Computed values

Calculations on Mn3TeO8 in P1, triclinic with r2SCAN+U and HSE06 (remark: signs depend on the cell's orientation) yield a piezoelectric stress coefficient (e11) of 0.10 C/m², a piezoelectric stress coefficient (e12) of 0.10 C/m², a piezoelectric stress coefficient (e13) of 0.07 C/m², a piezoelectric stress coefficient (e14) of -0.04 C/m², a piezoelectric stress coefficient (e15) of 0.11 C/m² and a piezoelectric stress coefficient (e16) of 0.10 C/m².
With r2SCAN+rVV10, we obtain for Ga2Se5 in I4/m, tetragonal (at 600 K) a lattice thermal conductivity of 1.8 W/(m K), an isotopically pure lattice thermal conductivity of 1.8 W/(m K), a lattice thermal conductivity in 100 nm grains of 1.3 W/(m K), a lattice thermal diffusivity of 1.1 mm²/s, an isochoric heat capacity of 1.68 MJ/(m³ K) and a heat capacity weighted anharmonic linewidth percent of frequency of 4.8.
With rev-vdW-DF2, we obtain for Au3NiSn3 in R-3, rhombohedral a density of states within about 0.4 eV of the Fermi level of 0.463 states/eV per atom.
Calculations on a lithium substitutional on zinc in ordered Mg0.75Zn0.25O in P-43m, cubic with DD-RSH-CAM (remark: further charges may be stable) yield a transition level above valence band (0/-1) of 2.93 eV and a transition level below conduction band (0/-1) of 3.56 eV.
With r2SCAN+rVV10 shifted to the HSE06 gap, we obtain for C4H2F2N2O3 in P2_12_12_1, orthorhombic a refractive index at 589 nm (along a) of 1.63, a refractive index at 589 nm (along b) of 1.76 and a refractive index at 589 nm (along c) of 1.58.
Calculations on D022 TaAl3 in I4/mmm with TPSS yield a calculated band gap of 0.00 eV. When TaAl3 (I4/mmm) is measured, the band gap is 0 eV (metallic, no gap).
With r2SCAN + SOC, we obtain for Ca4Sb2Te in I-42d, tetragonal a undoped conductivity over relaxation time (900 K) of 0.0021 ×10¹⁸ per Ω m s.
With r2SCAN+rVV10, we obtain for CdSn2S3 in Imm2, orthorhombic a calculated least direct gap of 1.10 eV and a calculated band gap with spin-orbit coupling of 0.48 eV.
With r2SCAN+rVV10, we obtain for SrYAgTe2S in Cmcm, orthorhombic (remark: without LO-TO splitting) a highest zone-center phonon frequency of 240 cm-1.
Calculations on SnZn4S3Se2 in Imm2, orthorhombic with RS-DDH yield a calculated smallest direct gap of 2.057 eV.
Calculations on Na3Ca3AlP4 in P63mc with r²SCAN (remark: signs depend on the cell's orientation) yield a piezoelectric strain coefficient (d15) of 3.7 pC/N, a piezoelectric strain coefficient (d31) of 3.5 pC/N and a piezoelectric strain coefficient (d33) of -6.4 pC/N.
With SevenNet-0 (machine-learned potential), we obtain for K2NaAgF6 in Fm-3m, cubic (remark: without LO-TO splitting) a highest zone-center phonon frequency of 476 cm-1.